Calculations on a C(P) center in magnesium phosphide [No. 206] (8a site at x = 0, y = 0, z = 0, growth conditions giving the lowest defect formation energy) with r²SCAN with HSE06 band edges (remark: further charges may be stable) yield a defect formation enthalpy with the Fermi energy at midgap of 1.62 eV. With r²SCAN, we obtain for Ag₃SeF₈ [No. 21] (remark: has imaginary modes) a largest imaginary phonon frequency of -166 1/cm. Calculations on V₄Os [No. 87] with r²SCAN yield a bulk elastic modulus of 242 GPa. With PET-MAD-S 1.6 (machine-learned potential), we obtain for Hf₃NbAl₂C₂ [No. 156] a min. optical phonon freq. at Γ (imag. as negative) of 61.53 1/cm. With PET-OMAD-S (machine-learned potential), we obtain for YAg₂Si₂ [No. 139] a modulus of rigidity (Hill average) of 47.98 GPa, a VRH-averaged elastic modulus E of 125.0 GPa, an elastic stiffness coefficient c11 of 158.9 GPa, an elastic stiffness coefficient c12 of 66.10 GPa, an elastic stiffness coefficient c13 of 81.83 GPa and an elastic stiffness coefficient c33 of 176.2 GPa. Calculations on a Mg(Ga) center in zinc thiogallate [No. 111] with r²SCAN with HSE06 band edges (remark: further charges may be stable) yield a PL band width W(300 K) for electron capture by the 0 state of 0.41 eV. With r²SCAN+rVV10, we obtain for TlCd₂InCl₈ [No. 12] a main component V_zz of the EFG tensor at Tl of -12.0 ×10²¹ V/m², a Tl quadrupolar asymmetry parameter η_Q of 0.24, a main component V_zz of the EFG tensor at Cd of -5.30 ×10²¹ V/m², a Cd quadrupolar asymmetry parameter η_Q of 0.00, a main component V_zz of the EFG tensor at In of -3.34 ×10²¹ V/m² and an In quadrupolar asymmetry parameter η_Q of 0.11. Calculations on holes in Ge2Ta2O7 [Cmc21] with HSE06 + SOC yield a thermopower S with 1e+18 carriers/cm³ at 300 K of 595 μV K⁻¹, a thermopower S with 1e+19 carriers/cm³ at 300 K of 397 μV K⁻¹, a thermopower S with 1e+20 carriers/cm³ at 300 K of 200 μV K⁻¹ and a thermopower S with 1e+21 carriers/cm³ at 300 K of 60 μV K⁻¹. With r²SCAN, we obtain for Ba₃Pa₂As₂O₅ [No. 139] a hole effective mass m_h* in the (001) plane of 0.39 m₀. Calculations on Ca₂LaMg [No. 99] with r²SCAN yield a 450 nm reflectance of 56 %, a 550 nm reflectance of 61 %, a 633 nm reflectance of 67 % and a 650 nm reflectance of 67 %. Calculations on CsK₂Cu₃As₂ [No. 166] with r²SCAN+rVV10 yield an energy above the convex hull of 0.0 meV per atom, an atomisation energy per atom of 3.04 eV/atom and a density ρ of 4.53 g/cm³. Calculations on lead bismuth oxybromide [No. 63] with r²SCAN yield an energy above the convex hull of 0.0 meV per atom, an atomisation energy per atom of 3.76 eV/atom, a density ρ of 8.39 g/cm³ and a DFT+SOC formation energy of -1.194 eV/atom. With r²SCAN+rVV10 with HSE06 band edges, we obtain for a V(Br) center in praseodymium oxybromide [No. 129] (growth conditions giving the lowest defect formation energy) a defect formation enthalpy with the Fermi energy at midgap of -0.72 eV. Calculations on Nb₂Pd₃Se₈ [No. 55] (temperature: 600 K) with r²SCAN yield a lattice contribution to the thermal conductivity along a within one grain of size 100 nm of 0.79 W/(m·K), a single-grain lattice thermal conductivity κ_l (b axis, 100 nm grain) of 0.65 W/(m·K) and a κ_L ∥ c (within one 100 nm grain) of 6.7 W/(m·K). Calculations on TlNF [No. 14] with r²SCAN+rVV10 yield an average electron effective mass of 1.50 m₀. Calculations on TlTeH [P-1] (+0.8% biaxial strain in the (100) plane) with rVV10 (remark: doubtful: the result may have an error that comes from the set-up or the analysis) yield a min. optical phonon freq. at Γ (imag. as negative) of -124.0 1/cm. With HSE06 + SOC, we obtain for n-type carriers in Sn₅O₆ [No. 14] a thermopower S with 1e+18 carriers/cm³ at 300 K of -505 μV K⁻¹, a thermopower S with 1e+19 carriers/cm³ at 300 K of -309 μV K⁻¹, a thermopower S with 1e+20 carriers/cm³ at 300 K of -131 μV K⁻¹ and a thermopower S with 1e+21 carriers/cm³ at 300 K of -36 μV K⁻¹. Calculations on Os₂FeGe [No. 225] with r²SCAN yield a largest site-resolved magnetic moment of 3.23 μB, a magnetization of 0.89 T, a magnitude of the spin polarization at the Fermi level of 79 % and an E(lowest non-FM order) − E(FM) of 65.2 meV per magnetic atom. With r²SCAN shifted to the HSE06 gap, we obtain for Li₃Tb₂HoSe₆ [No. 12] a n(589 nm, E ⊥ ab) of 2.54, a refractive index at 589 nm for light polarized along a of 2.69 and a b-axis refractive index at 589 nm of 2.69. With r²SCAN, we obtain for CaNiRuAs2 [I-4m2] an imaginary part of the interband dielectric function at 0.5 eV of 72, an imaginary part of the interband dielectric function at 0.75 eV of 40, an imaginary part of the interband dielectric function at 1 eV of 22, an imaginary part of the interband dielectric function at 1.25 eV of 20, an imaginary part of the interband dielectric function at 1.5 eV of 17 and an imaginary part of the interband dielectric function at 2 eV of 15. Calculations on Fe₂AlB₂ [No. 127] with r²SCAN yield a CIE 1976 lightness of 74, a CIE a* of 4 and a CIE b* of 2. Calculations on thallium tetrafluoroaluminate [No. 123] with PBEsol yield a calculated band gap E_g of 4.09 eV. Calculations on perovskite YTiO3 [Pnma] with PBEsol (remark: the same as without the splitting, since it is a metal in PBEsol) yield a maximum phonon frequency at Γ with the non-analytical term correction of 542 1/cm. Calculations on a (110)-oriented surface of Ba₆Sn₂NF [No. 225] (outermost layer 2 Ba, subsurface Ba₂Sn₂NF) with r²SCAN+rVV10 yield an out-of-plane displacement of outer barium atoms (positive away from the slab centre) of -0.17 angstrom. Calculations on Ag₂OsCl₄F₂ [No. 12] with r²SCAN+rVV10 yield an in-plane m_e* of 9.5 m₀, an electron density-of-states effective mass of 6.6 m₀, an effective density of states in the conduction band at 300 K of 4.2e+20 cm⁻³, a separation between the lowest conduction band and the next one of the same spin of 0.00 eV, a m_h of 2.6 m₀ and an in-plane hole effective mass of 1.8 m₀. With r²SCAN+rVV10 with HSE06 band edges, we obtain for a BaTiF₆ (11-20) [R-3m]/NaBr (110) [Fm-3m] stack a valence-band edge of BaTiF₆ above that of NaBr of -3.96 eV and a conduction-band edge of BaTiF₆ above that of NaBr of -2.66 eV. With r²SCAN+rVV10, we obtain for the MnPd (110) [P4/mmm]/CuSbS₂ (001) [Pnma] interface a minimum distance across the interface d_min of 2.37 angstrom and an interface dipole potential of -0.41 eV. Calculations on Li₂HgGeS₂Se₂ [No. 42] ((001) biaxial strain, ε = +1%) with r²SCAN yield a strain-induced change in total energy of 0.815 meV per atom and a mean in-plane stress σ_∥ (positive = tensile) of 0.563 GPa. Calculations on MnPt2Au [I4/mmm] with r²SCAN yield a CIE 1976 lightness of 84, a CIE a* of -4, a CIE b* of -2 and a C*_ab of 4. Calculations on RbCuThTe₃ [No. 63] with r²SCAN+rVV10 yield an a-axis hole mass m_h,a of 0.32 m₀, a m*_h,∥c of 1.4 m₀ and a b-axis hole effective mass of 6.0 m₀. Calculations on GdNi₅Si₃ [No. 62] with r²SCAN yield a Si 3p orbital occupancy per atom of 3.1 and a DOS-weighted average of E − E_F over occupied Si 3p states of -4.11 eV. With r²SCAN+rVV10, we obtain for α-copper(II) hypophosphite a Cu local moment of 0.72 μB.